First-principles data

formula & symmetry & theory & result \\
\hline
Ir2Ga & Pmma & r²SCAN & volume of the unit cell 338.2 Å³; number of atoms in the cell 24 \\
monoclinic ordered Cs0.5Rb0.5AuClF2 & Cm & PET-MAD-S 1.6 (machine-learned potential) & volume of the unit cell (20 atoms) 507.4 Å³ \\
triclinic Li7Mn20O40 & P1 & r2SCAN+U & volume of the unit cell 668.0 Å³; number of atoms in the cell 67; volume per atom 9.970 Å³ \\
orthorhombic K7AsS2 & Ibam & HSE06+D3 & volume of the unit cell (80 atoms) 2481 Å³; volume per atom 31.01 Å³ \\
trigonal Sc3YAl2N6 & P-3m1 & r²SCAN & volume of the unit cell 130.3 Å³; number of atoms in the cell 12 \\
monoclinic Cs2Mo2O7 (cesium dimolybdate) & Cc & r2SCAN+U & volume of the unit cell (Z = 4) 896.7 Å³ \\
rhombohedral Zr3MoCo8 & R3m & r²SCAN & volume of the unit cell (hexagonal axes, 36 atoms) 490.3 Å³; volume per atom 13.62 Å³ \\
triclinic Pd72GeSi23 & P1 & r²SCAN & volume of the unit cell (96 atoms) 1396 Å³ \\
orthorhombic AuGa & Pnma & r²SCAN & volume of the unit cell (Z = 4) 141.9 Å³; volume per atom 17.74 Å³ \\
rhombohedral In2Ga3O7 & R-3m & r²SCAN & volume of the unit cell (hexagonal axes, 72 atoms) 830.9 Å³ \\
tetragonal RuCoNiSi6 & I4mm & MACE-MPA-0 (machine-learned potential) & volume of the unit cell 248.7 Å³; number of atoms in the cell 18 \\
IrRhAl2 & P3m1 & DFT-LDA & volume of the unit cell 56.50 Å³; number of atoms in the cell 4 \\
orthorhombic Ba3CoVO7 & Aea2 & PBE+U & volume of the unit cell 701.3 Å³; number of formula units Z 4 \\
monoclinic Se2S & P21/c & r²SCAN & volume of the unit cell 351.0 Å³; number of atoms in the cell 12; volume per atom 29.25 Å³ \\
monoclinic Ta2SiO7 & P21 & r2SCAN+rVV10 & volume of the unit cell (20 atoms) 245.6 Å³ \\
orthorhombic Ba2InSi & Amm2 & r²SCAN & volume of the unit cell 294.6 Å³; number of atoms in the cell 8 \\